DFT results

Compound; Space group; Theory; Theoretical direct bandgap Eg,dir (G0W0 with SOC) [eV]; Theoretical Eg,dir − Eg (G0W0+SOC) [eV]
BrNSr2; R-3m, #166; G0W0@r²SCAN (with r²SCAN's spin-orbit coupling added); 3.34; 0.11
CaHTeI; Pmn21; G0W0@r²SCAN (with r²SCAN's spin-orbit coupling added); 4.89; 0.00
KS6ScSn2; C2/m, #12; G0W0@r²SCAN (with r²SCAN's spin-orbit coupling added); 3.14; 0.13
Cl2Pd; C2/m, #12; G0W0@r²SCAN (with r²SCAN's spin-orbit coupling added); 2.81; 0.27
NaBiO2; C2/c; G0W0@r²SCAN (with r²SCAN's spin-orbit coupling added); 2.43; 0.00
P2S8Sr3; P-3m1, #164; G0W0@r²SCAN (with r²SCAN's spin-orbit coupling added); 3.37; 0.00
Cd5Cl2Te4; P4_2/nmc, #137; G0W0@r²SCAN (with r²SCAN's spin-orbit coupling added); 1.85; 0.00
BiCsMo2O8; Pccm, #49; G0W0@r²SCAN (with r²SCAN's spin-orbit coupling added); 4.10; 0.04
ClISn; Pmn2_1, #31; G0W0@r²SCAN (with r²SCAN's spin-orbit coupling added); 3.32; 0.00
BaSiB2O6; P21/c; G0W0@r²SCAN (with r²SCAN's spin-orbit coupling added); 8.36; 0.00
NaSb3O4I2; P1; G0W0@r²SCAN (with r²SCAN's spin-orbit coupling added); 3.81; 0.19